Simulation summary

In4P2AsSb (space group P3m1) was studied in DFT (LDA), where its cell volume (8 atoms) equals 221.4 Å³.